Ni12GaSb3 (space group P4/mmm, #123) by DFT-r2SCAN => spectral width of the indefinite-permittivity range 0.00 eV, mean imaginary part of the interband dielectric function from 800 to 2500 nm 48
Cs3BP2 (space group C2/c, #15), holes by r²SCAN+SOC => S at carrier concentration 1e+18 cm⁻³ and T = 300 K 730 μV K⁻¹, S at carrier concentration 1e+19 cm⁻³ and T = 300 K 531 μV K⁻¹, S at carrier concentration 1e+20 cm⁻³ and T = 300 K 333 μV K⁻¹, S at carrier concentration 1e+21 cm⁻³ and T = 300 K 138 μV K⁻¹